Computed values

CoPdNi3 (Imm2)
functional: PBEsol+DMFT
electronic heat capacity coefficient γ: 132.40 mJ/(mol K²)

Rb4ZnSb2 (R-3m)
functional: r2SCAN+rVV10
vibrational entropy (50 K): 101.5 J/(mol K)
vibrational entropy (100 K): 198.8 J/(mol K)
vibrational entropy (200 K): 311.5 J/(mol K)
vibrational entropy (298 K): 379.4 J/(mol K)
vibrational entropy (600 K): 500.5 J/(mol K)
vibrational entropy (1000 K): 589.4 J/(mol K)

LaIrAuSn2 (P21/m)
functional: r²SCAN
energy above hull: 0.0 meV/atom
cohesive energy: 4.92 eV/atom
states at Fermi level: 0.49 per eV per atom
unenhanced Sommerfeld coefficient: 5.80 mJ/(mol K²)
density: 10.98 g/cm³
formation energy with spin-orbit coupling: -0.715 eV/atom

RhIr2 (P-3m1)
functional: PBEsol+DMFT
electronic heat capacity coefficient γ: 7.200 mJ/(mol K²)

Na4Ga3Ge3O12(BH4) (P-43n)
functional: r²SCAN
isochoric heat capacity (50 K): 84 J/(mol K)
isochoric heat capacity (100 K): 219 J/(mol K)
isochoric heat capacity (200 K): 375 J/(mol K)
isochoric heat capacity (298 K): 462 J/(mol K)
isochoric heat capacity (600 K): 575 J/(mol K)
isochoric heat capacity (1000 K): 626 J/(mol K)

Sc6AgIn5 (P2/m)
functional: r²SCAN
energy above hull: 25 meV/atom
cohesive energy: 3.74 eV/atom
states at Fermi level: 0.63 per eV per atom
unenhanced Sommerfeld coefficient: 17.6 mJ/(mol K²)
density: 5.99 g/cm³

Pd9AgSb2 (P4/mmm)
functional: r²SCAN
energy above hull: 27 meV/atom
cohesive energy: 4.02 eV/atom
states at Fermi level: 0.48 per eV per atom
unenhanced Sommerfeld coefficient: 13.7 mJ/(mol K²)
density: 11.34 g/cm³
formation energy with spin-orbit coupling: -0.281 eV/atom

LaScP2 (R-3m)
functional: GGA-PBEsol
lowest optical phonon at the zone centre (negative if imaginary): 140.7 cm⁻¹
mean linear thermal expansion coefficient at 300 K: 9.040 10⁻⁶/K
thermal expansion coefficient across the c axis at 300 K: 9.510 10⁻⁶/K
thermal expansion coefficient along the c axis at 300 K: 8.101 10⁻⁶/K
mean Grüneisen parameter at 300 K: 1.387
heat capacity at constant pressure at 300 K: 93.04 J/(mol K)